Calculated properties

IrTa₉S₂₀ (P1̄, #2) by r²SCAN+rVV10 -> energy barrier for interlayer sliding 2.34 meV/Å², energy barrier for interlayer sliding at the more resistant gap if two exist 2.34 meV/Å²
monoclinic GeAs by rev-vdW-DF2 -> energy barrier for interlayer sliding 4.38 meV/Å²
r-BN by r²SCAN+D4 -> energy barrier for interlayer sliding 0.84 meV/Å², energy barrier for interlayer sliding at the more resistant gap if two exist 0.84 meV/Å²
2Ha-TaSe₂ by r²SCAN+rVV10 -> energy barrier for interlayer sliding 1.60 meV/Å², energy barrier for interlayer sliding at the more resistant gap if two exist 1.60 meV/Å²
GaS (P6̄2c, #190) by r²SCAN+rVV10 -> energy barrier for interlayer sliding 0.28 meV/Å², energy barrier for interlayer sliding at the more resistant gap if two exist 0.28 meV/Å²
GdBiSe3 (R3m) by r²SCAN+rVV10 -> energy barrier for interlayer sliding 2.07 meV/Å², energy barrier for interlayer sliding at the more resistant gap if two exist 2.07 meV/Å²
Ac₂CoSi (R3m, #160) by optB86b-vdW -> energy barrier for interlayer sliding 2.18 meV/Å², energy barrier for interlayer sliding at the more resistant gap if two exist 2.18 meV/Å²